First-principles data

With r2SCAN, we obtain for Sc2AgSn [P4/mmm] a maximum spin moment within an atomic sphere of 0.30 Bohr magnetons.
With r2SCAN+rVV10, we obtain for NpBi2Tl3Se6 [C2/m, #12] a maximum spin moment within an atomic sphere of 3.72 Bohr magnetons.
With r2SCAN+U, we obtain for TiFeBi2O6 [P1, #1] a maximum spin moment within an atomic sphere of 3.38 Bohr magnetons.
With r2SCAN, we obtain for AlMn [Pmma, #51] a maximum spin moment within an atomic sphere of 3.32 Bohr magnetons. Experimentally, AlMn (τ, P4/mmm) has an ordered moment of 1.94 μB (for Mn).
With r2SCAN, we obtain for Rh6CrTi [P4/mmm, #123] a maximum spin moment within an atomic sphere of 2.72 Bohr magnetons.
With r2SCAN, we obtain for MnVTa2 [P4/mmm, #123] a maximum spin moment within an atomic sphere of 0.91 Bohr magnetons.
Calculations on VOCl [Pmmn, #59] with r2SCAN+U+rVV10 yield a maximum spin moment within an atomic sphere of 1.51 Bohr magnetons. Experiment gives it an ordered moment of 1.48 μB (orthorhombic, for V, 4 K).
Calculations on Al6Ru5Mn [Immm, #71] with r2SCAN yield a maximum spin moment within an atomic sphere of 3.58 Bohr magnetons.
Calculations on VMnO4 [Cmcm, #63] with r2SCAN+U yield a maximum spin moment within an atomic sphere of 3.28 Bohr magnetons and a total energy of the lowest non-AM ordering minus that of the lowest AM ordering of -27 meV per magnetic atom.
With r2SCAN, we obtain for Co2La2Si2C [C2/m, #12] a maximum spin moment within an atomic sphere of 0.55 Bohr magnetons.
With r2SCAN, we obtain for FeNbTa [Ima2, #46] a maximum spin moment within an atomic sphere of 1.84 Bohr magnetons and a total energy of the lowest non-AM ordering minus that of the lowest AM ordering of -183 meV per magnetic atom.
Calculations on KVP2S7 [C2] with r2SCAN yield a maximum spin moment within an atomic sphere of 1.70 Bohr magnetons.
With r2SCAN+rVV10, we obtain for NbMoSe4 [P-6m2] a maximum spin moment within an atomic sphere of 0.47 Bohr magnetons.
With r2SCAN+U, we obtain for CuGdKO3 [C2/m, #12] a maximum spin moment within an atomic sphere of 6.86 Bohr magnetons.
With r2SCAN, we obtain for La2MgTcO6 [C2/m] a maximum spin moment within an atomic sphere of 1.65 Bohr magnetons.
Calculations on Fe2ScB6 [Immm, #71] with r2SCAN yield a maximum spin moment within an atomic sphere of 1.33 Bohr magnetons.